At the r2SCAN level, BaZn2Si2O7 (Cmcm) shows a volume of the unit cell (Z = 4) of 673.0 Å³.

According to r2SCAN+rVV10, InSbSe3 (Pnma) has a unit cell volume of 542.0 Å³, a number of atoms in the cell of 20 and a volume per atom of 27.10 Å³.

At the r2SCAN level, Mg2CdAs2 (P-3m1) shows a volume of the unit cell (5 atoms) of 109.6 Å³.

At the r2SCAN level, ZnThN2 (Cmcm) shows a volume of the unit cell of 219.7 Å³ and a number of atoms in the cell of 16.